Computed values

| Compound | Space group | Theory | Remark | Result |
|---|---|---|---|---|
| Si₇C | Pm | GFN1-xTB (tight binding) | - | cell volume V 151.4 Å³; number of atoms in the cell 8 |
| high-temperature BaGeO₃ | - | r2SCAN meta-GGA | - | cell volume V (20 atoms) 341.4 Å³ |
| KMgP₃O₉ | R3 | r2SCAN meta-GGA | - | cell volume V (hexagonal axes, Z = 3) 629.2 Å³; volume per atom 14.98 Å³ |
| LaPtSn | P6̄m2 | MS-PBEl | - | cell volume V (3 atoms) 73.89 Å³; volume per atom 24.63 Å³ |
| SrSeO4 | P21/c | RPBE | - | cell volume V 388.8 Å³; number of formula units Z 4; volume per atom 16.20 Å³ |
| BiSbO3 | P21/c | r2SCANh | - | cell volume V (Z = 4) 337.0 Å³ |
| TaMoCo3Cu | R3m | SOGGA11 | doubtful | cell volume V (hexagonal axes) 234.9 Å³; number of atoms in the cell 18; volume per atom 13.05 Å³ |
| Ni₅GeSe₂ | I4/mmm | r2SCAN+rVV10 | - | cell volume V (Z = 2) 229.0 Å³; volume per atom 14.31 Å³ |
| HgGePAs | Cc | DFT (PBEsol) | - | cell volume V (16 atoms) 379.6 Å³ |
| SiSnO₄ | P2₁/c | r2SCAN meta-GGA | - | cell volume V (12 atoms) 117.4 Å³ |
| In₂Al₃As₄P | I4̄m2 | r2SCAN meta-GGA | - | cell volume V 488.0 Å³; number of formula units Z 2 |
| CsAlO₂ | Fd3̄m | r2SCAN meta-GGA | - | cell volume V 536.6 Å³; number of formula units Z 8 |
| Y3RuAl3Sn2 | P-62m | rev-vdW-DF2 | - | cell volume V 195.2 Å³; number of atoms in the cell 9 |
| CrRh₂ | I4₁/amd | PET-OMat-S (machine-learned potential) | - | cell volume V (24 atoms) 324.8 Å³ |
| double perovskite Ba₂ScTaO₆ | Fm3̄m | HSE06 hybrid DFT | - | cell volume V (40 atoms) 555.6 Å³ |
| Hf₂NiPt₅ | P6̄2m | r2SCAN meta-GGA | - | cell volume V (24 atoms) 374.4 Å³; volume per atom 15.60 Å³ |
| Rb₃Mn₂Pd₂F₁₂ | Pmm2 | r2SCAN+U | - | cell volume V 293.9 Å³; number of atoms in the cell 19 |
| Mg₆IrPd₂ | P3̄m1 | PET-OMAD-S (machine-learned potential) | - | cell volume V 153.3 Å³; number of formula units Z 1 |
| AlTlSb₂ | I4̄2d | r2SCAN+SOC | - | cell volume V 525.9 Å³; number of atoms in the cell 16 |
| LiYVWO₆ | P4₂/n | r2SCAN+U | - | cell volume V (40 atoms) 434.0 Å³; volume per atom 10.85 Å³ |
| orthorhombic perovskite MgTiO₃ | - | rigid-ion Morse (force field) | - | cell volume V 201.6 Å³; number of atoms in the cell 20; volume per atom 10.08 Å³ |
| Gd2S3-type Y2O3 | Pnma | r2SCAN meta-GGA | - | cell volume V 256.2 Å³; number of formula units Z 4 |
| Li₂MgGeO₄ | C222₁ | r2SCAN meta-GGA | - | cell volume V 361.6 Å³; number of atoms in the cell 32; volume per atom 11.30 Å³ |
| Hf₆AgC₄S₄ | P2/m | r2SCAN meta-GGA | - | cell volume V 241.6 Å³; number of formula units Z 1 |
| MgO | R3m | SevenNet-l3i5 (machine-learned potential) | - | cell volume V (hexagonal axes, 18 atoms) 221.0 Å³ |
| CuZn₂InS₄ | Pmn2₁ | r2SCAN meta-GGA | - | cell volume V (16 atoms) 326.7 Å³ |
| Nb₃Se₂S₄ | C2/m | r2SCAN+rVV10 | - | cell volume V 367.7 Å³; number of atoms in the cell 18 |
| Y3InN4 | Pmmm | PET-OMAD-S (machine-learned potential) | - | cell volume V 111.1 Å³; number of formula units Z 1 |
| MgPtPdSn | Pmmm | mBEEF | - | cell volume V 65.56 Å³; number of atoms in the cell 4 |
| LiTiVSe₄ | Cm | r2SCAN meta-GGA | - | cell volume V 292.2 Å³; number of formula units Z 2; volume per atom 20.87 Å³ |
| Lu₂Hf₅O₁₃ | P1 | HSE06 hybrid DFT | - | cell volume V (20 atoms) 233.6 Å³ |
| CdY3Al2 | P4/mmm | r2SCAN+SOC | - | cell volume V 145.6 Å³; number of formula units Z 1 |